formula, symmetry, functional, remark, formation energy [eV per atom]
La12Ga6C, "R-3, No. 148", r2SCAN, -, -0.43
Ca2Ag2Ge, "C2/c, No. 15", r2SCAN, -, -0.42
benitoite-type BaSi4O9, -, WC, doubtful: it includes the strain energy of another functional's geometry, -2.87
Tl2UBr5Cl, "I4mm, No. 107", r2SCAN+rVV10, -, -1.36